First-principles data

HSE06 with spin–orbit coupling predicts that orthorhombic GeS in Pnma has a Seebeck tensor component S$_{aa}$ at 900 K without doping of -414 μV/K, an intrinsic S$_{bb}$(900 K) of -282 μV/K and an undoped c-axis Seebeck coefficient at 900 K of -595 μV/K.

r2SCAN with spin–orbit coupling gives BaSrMgP$_2$ in #36 a Seebeck tensor component S$_{aa}$ at 900 K without doping of -499 μV/K, an intrinsic S$_{bb}$(900 K) of -247 μV/K and an undoped c-axis Seebeck coefficient at 900 K of 3 μV/K.

r2SCAN with spin–orbit coupling gives RuAsP in Pmn21 (remark: The undoped crystal's own electrons and holes change the coefficient by 10 μV/K or more up to 10¹⁹ per cm³ at 600 K and up to 10²⁰ at 900 K, and the second set's often at heavier doping and lower temperature too. Those values hang on the gap, and on giving electrons and holes the same relaxation time. r2SCAN usually makes a gap too narrow. HSE06 gives these bands a gap of 0.95 eV) a S (undoped, 300 K) of -78 μV/K, a S (undoped, 600 K) of -16 μV/K and a S (undoped, 900 K) of -11 μV/K.

HSE06 with spin–orbit coupling predicts that Hf$_3$PN$_6$ in #36 has a Seebeck tensor component S$_{aa}$ at 300 K without doping of 28 μV/K, a Seebeck tensor component S$_{aa}$ at 600 K without doping of 54 μV/K, a Seebeck tensor component S$_{aa}$ at 900 K without doping of 82 μV/K, an intrinsic S$_{bb}$(300 K) of 16 μV/K, an intrinsic S$_{bb}$(600 K) of 31 μV/K and an intrinsic S$_{bb}$(900 K) of 52 μV/K.

HSE06 with spin–orbit coupling gives ordered CdTe$_{0.8}$Se$_{0.2}$ in #156 a S (undoped, 600 K) of -431 μV/K and a S (undoped, 900 K) of -306 μV/K.

HSE06 with spin–orbit coupling gives vacancy-ordered double perovskite Cs$_2$TeI$_6$ a S (undoped, 900 K) of -688 μV/K.

r2SCAN with spin–orbit coupling predicts that SrLa2Ta2N6 in I4/mmm (remark: The undoped crystal's own electrons and holes change the coefficient by 10 μV/K or more up to 10¹⁹ per cm³ at 600 K and up to 10²⁰ at 900 K, and the second set's often at heavier doping and lower temperature too. Those values, of which some even have their sign reversed, hang on the gap, and on giving electrons and holes the same relaxation time. r2SCAN usually makes a gap too narrow. HSE06 gives these bands a gap of 0.84 eV) has a S (undoped, 300 K) of -330 μV/K, a S (undoped, 600 K) of -166 μV/K and a S (undoped, 900 K) of -120 μV/K.

r2SCAN with spin–orbit coupling predicts that LiB6C in Amm2 has a S (undoped, 900 K) of -288 μV/K.